Simulation summary

1. Ni2HfGa (space group Fm-3m), (110) surface, no spin: DFT (r2SCAN) work function φ 4.11 eV
2. aluminum (Al), thin (111)-oriented layer, approx. thickness 12 Å, Cu instead of the outermost Al: DFT (PBE) work function φ 4.64 eV
3. face-centered cubic gold, (100) face: DFT (r2SCAN) work function φ 5.11 eV [measured: work function = 5.22 eV (fcc, single crystal, (100) face)]
4. FeNi3 (space group I4/mmm), (100) face, 7.0-Å-thick slab: DFT (r2SCAN) work function φ 4.70 eV